DFT results

CoVO4 (C2/m) by r2SCAN+U => average on-site harmonic force constant for cobalt 492 N/m, average on-site harmonic force constant for vanadium 584 N/m, average on-site harmonic force constant for oxygen 289 N/m
Pd2In2O7 (Fd-3m) by DFT (r2SCAN) => average on-site harmonic force constant for palladium 629 N/m, average on-site harmonic force constant for indium 191 N/m, average on-site harmonic force constant for oxygen 245 N/m
hexagonal perovskite MgBa3Sb2O9 by DFT (r2SCAN) => average on-site harmonic force constant for barium 94 N/m, average on-site harmonic force constant for magnesium 136 N/m, average on-site harmonic force constant for antimony 624 N/m, average on-site harmonic force constant for oxygen 188 N/m
Cd2BaP2 (P-3m1, No. 164) by r2SCAN+rVV10 => average on-site harmonic force constant for barium 75 N/m, average on-site harmonic force constant for cadmium 72 N/m, average on-site harmonic force constant for phosphorus 108 N/m
Sc2MnSe4 (C2/m, No. 12) by DFT (r2SCAN) => average on-site harmonic force constant for manganese 61 N/m, average on-site harmonic force constant for scandium 120 N/m, average on-site harmonic force constant for selenium 103 N/m
Ru2ZrSn (Fm-3m) by DFT (r2SCAN) => average on-site harmonic force constant for ruthenium 195 N/m, average on-site harmonic force constant for zirconium 211 N/m, average on-site harmonic force constant for tin 191 N/m
Ag5LaBa2S6 (C2/m, No. 12) by DFT (r2SCAN) => average on-site harmonic force constant for silver 54 N/m, average on-site harmonic force constant for barium 63 N/m, average on-site harmonic force constant for lanthanum 120 N/m, average on-site harmonic force constant for sulfur 88 N/m
Gd2CaO4 (Fd-3m, No. 227) by DFT (r2SCAN) => average on-site harmonic force constant for calcium 121 N/m, average on-site harmonic force constant for gadolinium 235 N/m, average on-site harmonic force constant for oxygen 137 N/m
AuAgP3 (C2/m, No. 12) by DFT (r2SCAN) => average on-site harmonic force constant for silver 81 N/m, average on-site harmonic force constant for gold 111 N/m, average on-site harmonic force constant for phosphorus 212 N/m
Ni2SrAs2 (I4/mmm, No. 139) by DFT (r2SCAN) => average on-site harmonic force constant for strontium 66 N/m, average on-site harmonic force constant for nickel 95 N/m, average on-site harmonic force constant for arsenic 134 N/m
Ga5AgSe8 (C2, No. 5) by DFT (r2SCAN) => average on-site harmonic force constant for silver 64 N/m, average on-site harmonic force constant for gallium 148 N/m, average on-site harmonic force constant for selenium 129 N/m
Au3TaTe4 (P-43m) by r2SCAN+rVV10 => average on-site harmonic force constant for gold 84 N/m, average on-site harmonic force constant for tantalum 222 N/m, average on-site harmonic force constant for tellurium 140 N/m